Cd₃ZnSTe₃ (P3m1, No. 156) was studied in BEEF-vdW, where its cell volume V equals 261.8 Å³, its number of formula units Z equals 1 and its volume per atom equals 32.72 Å³.
Within PET-OMAD-S (machine-learned potential), HfTiN₂ (R3̄m, No. 166) is found to have a unit-cell volume (hexagonal axes) of 124.6 Å³ and a number of formula units Z of 3.
chalcopyrite zinc tin nitride was studied in DFT-PBEsol, where its unit cell volume equals 214.3 Å³ and its number of formula units Z equals 4.
Within MACE-MPA-0 (machine-learned potential), HfNbSi₂O₈ (P4̄m2, No. 115) is found to have a unit cell volume of 121.3 Å³, a number of formula units Z of 1 and a volume per atom of 10.10 Å³.
ordered AlAs₀.₅Sb₀.₅ (P4̄m2, No. 115) was studied in DFT-PBE, where its volume of the conventional unit cell equals 107.1 Å³ and its number of atoms in the cell equals 4.
MgCd₂CuO₄ (P3m1, No. 156) was studied in MACE-MPA-0 (machine-learned potential), where its cell volume V (Z = 1) equals 115.1 Å³.
Within r2SCAN+rVV10, marcasite FeTe2 (Pnnm) is found to have a cell volume (6 atoms) of 125.4 Å³.
Cu₃TaTeSe₂S (Cm, No. 8) was studied in DFT (r2SCAN), where its unit cell volume (Z = 2) equals 370.1 Å³.
Within hybrid DFT (HSE06), V₂CuS₄ (Imm2, No. 44) is found to have a cell volume of 250.6 Å³, a number of atoms in the cell of 14 and a volume per atom of 17.90 Å³.
Cs₂KZrOF₅ (I4mm, No. 107) was studied in r2SCAN+rVV10, where its unit cell volume equals 391.9 Å³ and its number of formula units Z equals 2.
Within DFT (r2SCAN), KSmO2 (R-3m) is found to have a cell volume V (hexagonal axes) of 204.7 Å³ and a number of formula units Z of 3.
Within SCAN, Zn4SeS3 (P-43m) is found to have a unit cell volume of 160.8 Å³, a number of formula units Z of 1 and a volume per atom of 20.10 Å³.
Within PET-OMat-S (machine-learned potential), LaIrZn (P6̄2m, No. 189) is found to have a cell volume (Z = 3) of 191.0 Å³.
Within PET-OMat-S (machine-learned potential), Ag₈Ni (I4/mmm, No. 139) is found to have a conventional cell volume (Z = 2) of 305.8 Å³.
Within DFT-PBE, zinc-blende lithium bromide is found to have a unit-cell volume of 205.1 Å³ and a number of atoms in the cell of 8.
GaS (P63/mmc) was studied in PBE+D3(BJ), where its unit cell volume (4 atoms) equals 71.38 Å³.
In₂GaAsSb₂ (P4̄m2, No. 115) was studied in DFT (r2SCAN), where its cell volume equals 369.8 Å³ and its number of atoms in the cell equals 12.
Within DFT-PBE, boron orthophosphate (C222₁, No. 20) is found to have a cell volume V (24 atoms) of 259.4 Å³ and a volume per atom of 10.81 Å³.
HfZr₂MoN₄ (I4/mmm, No. 139) was studied in PET-OMat-S (machine-learned potential), where its unit cell volume equals 184.3 Å³ and its number of atoms in the cell equals 16.
Al₅P₂As₂Sb (R3m, No. 160) was studied in r2SCAN+SOC, where its unit-cell volume (hexagonal axes) equals 693.4 Å³, its number of formula units Z equals 3 and its volume per atom equals 23.11 Å³.
cubic zinc monoselenide was studied in DFT-PBE, where its unit cell volume equals 189.6 Å³ and its number of atoms in the cell equals 8.
Within vdW-DF-C09, ScNbP2Cl2 (Pm) is found to have a volume of the unit cell (Z = 1) of 109.5 Å³.
Within DFT-PBEsol, WMoSi₂C₄ (P3m1, No. 156) is found to have a unit-cell volume of 90.97 Å³ and a number of formula units Z of 1.
Within PET-OMat-S (machine-learned potential), MgPt₅P (P4/mmm, No. 123) is found to have a cell volume V of 108.9 Å³ and a number of atoms in the cell of 7.